| crystal | symmetry | theory | result |
|---|---|---|---|
| Mn2Pt9Al | #123 | r²SCAN+SOC | Al orbital magnetic moment (spin quantization axis along c) 0.001 μB; Al orbital magnetic moment (spin quantization axis along a) 0.003 μB |
| TaVFe4 | #216 | r²SCAN+SOC | Ta orbital magnetic moment (spin quantization axis along a) -0.038 μB; V orbital magnetic moment (spin quantization axis along a) -0.103 μB; Fe orbital magnetic moment (spin quantization axis along a) 0.066 μB |
| Ag2MnF8 | #164 | r²SCAN+SOC | Ag orbital magnetic moment (spin quantization axis along c) 0.008 μB; Mn orbital magnetic moment (spin quantization axis along c) -0.026 μB; Ag orbital magnetic moment (spin quantization axis along a) 0.109 μB; Mn orbital magnetic moment (spin quantization axis along a) -0.016 μB |
| ZrMoCr | Imma | r²SCAN+SOC | orbital magnetic moment of chromium with spins along the b axis -0.033 μB; Cr orbital magnetic moment (spin quantization axis along c) -0.030 μB |
| CsRb2PtO4 | #71 | r²SCAN+SOC | Pt orbital magnetic moment (spin quantization axis along c) 0.157 μB; O orbital magnetic moment (spin quantization axis along c) 0.002 μB |
| Fr2MnF6 | #225 | r²SCAN+SOC | Mn orbital magnetic moment (spin quantization axis along a) -0.017 μB |
| CoNi2 | #62 | r²SCAN+SOC | Co orbital magnetic moment (spin quantization axis along c) 0.076 μB |
| Nb2VPt | P42/mmc | r²SCAN+SOC | V orbital magnetic moment (spin quantization axis along a) -0.014 μB |
| Hf2Co2Al | #71 | r²SCAN+SOC | Co orbital magnetic moment (spin quantization axis along a) 0.025 μB |
| HfTiFeIr | #216 | r²SCAN+SOC | Hf orbital magnetic moment (spin quantization axis along a) -0.020 μB; Ti orbital magnetic moment (spin quantization axis along a) -0.041 μB; Fe orbital magnetic moment (spin quantization axis along a) 0.014 μB; Ir orbital magnetic moment (spin quantization axis along a) 0.032 μB |
| Mn2VSe6 | #12 | r²SCAN+SOC | orbital magnetic moment of vanadium with spins along the b axis -0.028 μB |
| Ni2RhIr2 | #164 | r²SCAN+SOC | Ni orbital magnetic moment (spin quantization axis along c) 0.054 μB; Ir orbital magnetic moment (spin quantization axis along c) -0.009 μB; Ir orbital magnetic moment (spin quantization axis along a) 0.000 μB |
| Y3Fe7Ni2 | #166 | r²SCAN+SOC | Ni orbital magnetic moment (spin quantization axis along c) 0.039 μB; Ni orbital magnetic moment (spin quantization axis along a) 0.056 μB |
| Ni2PtIn | P4/mmm | r²SCAN+SOC | Pt orbital magnetic moment (spin quantization axis along c) 0.019 μB; Pt orbital magnetic moment (spin quantization axis along a) 0.041 μB |
| Rb2CuCrS4 | #70 | r²SCAN+SOC | Cu orbital magnetic moment (spin quantization axis along c) 0.007 μB; Cr orbital magnetic moment (spin quantization axis along c) -0.014 μB; orbital magnetic moment of copper with spins along the b axis 0.009 μB; orbital magnetic moment of chromium with spins along the b axis -0.018 μB |
| CaSc3Fe | #221 | r²SCAN+SOC | Fe orbital magnetic moment (spin quantization axis along a) 0.023 μB |
| NiMnTeS | R3m | r²SCAN+SOC | S orbital magnetic moment (spin quantization axis along c) 0.000 μB; Ni orbital magnetic moment (spin quantization axis along a) 0.043 μB |
| A-site-ordered perovskite LuCu3Fe4O12 | - | r²SCAN+SOC | Fe orbital magnetic moment (spin quantization axis along a) 0.014 μB |
| MnCoB3 | #63 | r²SCAN+SOC | Co orbital magnetic moment (spin quantization axis along c) 0.011 μB |
| ZrNi5 | #191 | r²SCAN+SOC | Zr orbital magnetic moment (spin quantization axis along c) -0.003 μB |
| Ni4PdCu4 | #139 | r²SCAN+SOC | Ni orbital moment for magnetization along [1 −1 0] 0.047 μB; Ni orbital magnetic moment (spin quantization axis along c) 0.046 μB |
| BaV(SO4)2 | #148 | r²SCAN+SOC | V orbital magnetic moment (spin quantization axis along c) -0.028 μB; V orbital magnetic moment (spin quantization axis along a) -0.028 μB |
| Ni6RhCu | #69 | r²SCAN+SOC | Cu orbital magnetic moment (spin quantization axis along c) 0.003 μB |
| Sc3Co2IrSn3 | #189 | r²SCAN+SOC | Co orbital moment for magnetization along [120] 0.066 μB; Ir orbital moment for magnetization along [120] 0.008 μB |
| LaMn2Pt3 | #191 | r²SCAN+SOC | Pt orbital magnetic moment (spin quantization axis along a) 0.041 μB |